{"compound": "KTl₂InBr₄ (potassium thallium indium bromide)", "space_group": "P2/m, no. 10", "method": "r²SCAN+rVV10", "minimum K–Br interatomic distance [Å]": 3.25, "minimum In–Br interatomic distance [Å]": 3.28, "minimum Tl–Br interatomic distance [Å]": 3.30}
{"compound": "CsCu₃O₂ (cesium copper oxide)", "space_group": "P3̄m1, no. 164", "method": "r2SCAN", "Raman shift of the strongest line [1/cm]": 512, "% of total integrated Raman intensity in the dominant peak": 74, "Raman efficiency dS/dΩ of the most intense line [×10⁻⁹ per cm per sr]": 77, "total Raman scattering efficiency [×10⁻⁹ per cm per sr]": 100, "mean optical dielectric constant": 4.49}
{"compound": "tetrapalladium sulfide (100)/Rb₂PaF₇ (111̄) Schottky contact", "method": "r²SCAN+rVV10 with HSE06 band edges", "remark": "this method failed a lab check: a barrier's change between two metals on one substrate", "Schottky barrier Φn [eV]": 0.560, "Schottky barrier Φp [eV]": 5.37}
{"compound": "LaY15O24", "space_group": "C2", "method": "r2SCAN", "remark": "signs depend on the cell's orientation", "linear electrooptic coefficient r32 (electronic only) [pm/V]": 0.02, "linear electrooptic coefficient r61 (electronic only) [pm/V]": -0.08, "linear electrooptic coefficient r22 (electronic only) [pm/V]": 0.02, "linear electrooptic coefficient r43 (electronic only) [pm/V]": 0.02, "linear electrooptic coefficient r12 (electronic only) [pm/V]": -0.08, "linear electrooptic coefficient r63 (electronic only) [pm/V]": 0.00}
{"compound": "AlB2-type TiB₂", "space_group": "P6/mmm, no. 191", "method": "r2SCAN", "mass density [g/cm³]": 4.52, "energy relative to competing phases [meV atom⁻¹]": -258, "E_coh per atom [eV/atom]": 6.80, "density of states at the Fermi level [per eV per atom]": 0.12, "measured": "density 4.5 g/cm³ (whisker), cohesive energy 6.426 eV per atom"}
{"compound": "Tl2CeSb2S6", "space_group": "C2/m", "method": "r²SCAN+rVV10", "minimum Sb–S interatomic distance [Å]": 2.72, "minimum Ce–S interatomic distance [Å]": 2.73, "minimum Tl–S interatomic distance [Å]": 3.17}
{"compound": "HfZrNiCu", "space_group": "Amm2", "method": "r2SCAN", "mean net atomic charge of Hf from Bader analysis [e]": 1.41, "mean net atomic charge of Zr from Bader analysis [e]": 1.42, "mean net atomic charge of Ni from Bader analysis [e]": -1.48, "mean net atomic charge of Cu from Bader analysis [e]": -1.35}
{"compound": "Fe₂O₅Te(001) slab", "space_group": "P2₁/c, no. 14", "system": "outermost layer O, subsurface O and Fe", "method": "r²SCAN+U", "occupied surface-state energy relative to the VBM [eV]": 0.21, "isotropic surface stress f (tensile positive) [N/m]": 0.0}
{"compound": "AuSbTeO6", "space_group": "C2", "method": "HSE06", "calculated energy gap [eV]": 1.5}
{"compound": "VRh₃Pt₂ intermetallic", "space_group": "Cmmm, no. 65", "method": "r2SCAN", "V 3d partial density of states at the Fermi level per eV per V atom": 0.71, "Rh 4d partial density of states at the Fermi level per eV per Rh atom": 0.84, "Pt 5d partial density of states at the Fermi level per eV per Pt atom": 0.62}
{"compound": "YSr₂SbO₆", "space_group": "R3̄, no. 148", "method": "r2SCAN", "electron Fröhlich coupling constant": 2.40, "stabilisation energy of the electron polaron [meV]": 136, "electron polaron mass [m_0]": 0.69, "valence-band Fröhlich constant": 6.93, "effective LO phonon energy ħω_LO [meV]": 55}
{"compound": "CaMgS2", "space_group": "Cmcm", "system": "(001) surface, 16.4 Å film", "method": "r2SCAN", "surface IP [eV]": 5.3}
{"compound": "MnCoNiZn intermetallic", "space_group": "F4̄3m, no. 216", "method": "r2SCAN", "unscreened Drude plasma energy [eV]": 4.97, "energy of the lowest plasmon mode [eV]": 15.00, "LSPR quality factor −ε′/ε″ (λ = 633 nm)": 0.07, "absorptance averaged over the solar spectrum in the opaque limit [%]": 43, "light transmittance τv of a 10 nm layer [%]": 21, "average interband ε₂ between 800 and 2500 nm": 22}
{"compound": "KNa₂Ni₂O₄ (potassium sodium nickel oxide)", "space_group": "P2₁/c, no. 14", "method": "r²SCAN+U", "average Bader volume per K atom [Å3]": 19.8, "average Bader volume per Na atom [Å3]": 8.6, "average Bader volume per Ni atom [Å3]": 13.4, "average Bader volume per O atom [Å3]": 15.2}
{"compound": "Sr₅Al₉ intermetallic", "space_group": "R3̄m, no. 166", "method": "r2SCAN", "remark": "without LO-TO splitting", "highest phonon wavenumber at q = 0 (without LO–TO splitting) [1/cm]": 329}
{"compound": "CoIrS₄ (cobalt iridium sulfide)", "space_group": "P2₁/c, no. 14", "method": "r2SCAN", "calculated electronic band gap Eg with SOC included [eV]": 0.00}
{"compound": "VI₂ (vanadium iodide)", "space_group": "R3̄m, no. 166", "method": "r²SCAN+U+rVV10", "calculated energy gap [eV]": 2.8}
{"compound": "Mg₂ZrNi₉ intermetallic", "space_group": "R3̄m, no. 166", "method": "r2SCAN", "magnitude of the Zr quadrupole coupling constant [MHz]": 35.8, "max. NQR freq. (Zr) [MHz]": 10.7}
{"compound": "3R-CuYO₂", "method": "the RPA on formation and cohesion (on r²SCAN's orbitals)", "E_coh (RPA) [eV/atom]": 5.76, "compound formation energy from RPA total energies [eV/atom]": -2.65}
{"compound": "PbCu₂F₆ (lead copper fluoride)", "space_group": "C2/m, no. 12", "method": "r2SCAN", "average volume per atom [Å^3/atom]": 15}
{"compound": "Sc₃Ni₂IrAl₃ intermetallic", "space_group": "P6̄2m, no. 189", "method": "r2SCAN", "per-atom electron population of the occupied Sc(3d) states": 1.8, "scandium 3d band centre (filled states only, Fermi level at zero) [eV]": -2.01, "per-atom electron population of the occupied Ni(3d) states": 8.9, "nickel 3d band centre (filled states only, Fermi level at zero) [eV]": -2.02, "per-atom electron population of the occupied Ir(5d) states": 8.2, "iridium 5d band centre (filled states only, Fermi level at zero) [eV]": -3.18}
{"compound": "Ir₂NbGa intermetallic", "space_group": "I4/mmm, no. 139", "method": "r2SCAN", "imaginary part of the dielectric constant due to interband transitions at 3 eV": 28, "imaginary part of the dielectric constant due to interband transitions at 5 eV": 13}
{"compound": "Rb₆AsP", "space_group": "P6̄m2, no. 187", "method": "r²SCAN+rVV10", "per-atom electron population of the occupied P(3p) states": 4.7, "centroid of the occupied P 3p PDOS (E_VBM = 0) [eV]": -0.39}
{"compound": "Cu₃Ta₇O₁₉ (copper tantalum oxide)", "space_group": "P6₃/m, no. 176", "system": "(101̄0) facet", "method": "RPBE", "E_ads(H) from RPBE [eV]": -0.35}
{"compound": "Li4SnTe4", "space_group": "Cmcm", "method": "HSEsol", "calculated smallest direct gap [eV]": 1.75, "mass density [g/cm³]": 4.21, "energy relative to competing phases [meV atom⁻¹]": 42}
{"compound": "Nb₅Pd₂ intermetallic", "space_group": "I4/mmm, no. 139", "method": "r2SCAN", "remark": "metallic, and in good metals electrons carry most of the heat", "B/G": 4.38, "longitudinal wave velocity [km s⁻¹]": 5.09, "S-wave velocity VS [km s⁻¹]": 2.13, "Debye-averaged speed of sound [km s⁻¹]": 2.41, "ΘD [K]": 278, "minimum lattice thermal conductivity κ_min [W m-1 K-1]": 0.78}
{"compound": "Sc₃WN₅ (scandium tungsten nitride)", "space_group": "P1̄, no. 2", "method": "r2SCAN", "mass density [g/cm³]": 5.79, "E_coh per atom [eV/atom]": 6.48}
{"compound": "CaMg₂Cu₉ intermetallic", "space_group": "R3̄m, no. 166", "method": "r2SCAN", "plasma frequency ωp [eV]": 5.50, "√⟨v_F²⟩ [×10⁵ m/s]": 7.22, "figure of merit ρ0λ [×10⁻¹⁶ Ω m²]": 12.4, "smallest principal plasma frequency [eV]": 4.79, "maximum Drude plasma frequency [eV]": 6.71, "resistivity × MFP along the best axis [×10⁻¹⁶ Ω m²]": 8.79}
{"compound": "Sm2YIn3Te6", "space_group": "C2/m", "method": "HSE06", "remark": "4f levels left out", "calculated smallest direct gap [eV]": 1.04}
{"compound": "BaRhCuSb₂ (barium rhodium copper antimonide)", "space_group": "P4/nmm, no. 129", "method": "r2SCAN", "width of the hyperbolic frequency range [eV]": 0.00, "average interband ε₂ between 800 and 2500 nm": 27}
{"compound": "HgAg₂SiSe₃S", "space_group": "Cm, no. 8", "method": "HSE06+D3", "formation energy [eV/atom]": -0.3}
{"compound": "Sr₃AlAs₃ (strontium aluminum arsenide)", "space_group": "Cmce, no. 64", "system": "CB electrons", "method": "HSE06 + SOC", "300 K Seebeck coefficient when doped to 1e+18 carriers per cubic centimeter [μV K⁻¹]": -413, "300 K Seebeck coefficient when doped to 1e+19 carriers per cubic centimeter [μV K⁻¹]": -222, "300 K Seebeck coefficient when doped to 1e+20 carriers per cubic centimeter [μV K⁻¹]": -76, "300 K Seebeck coefficient when doped to 1e+21 carriers per cubic centimeter [μV K⁻¹]": -35}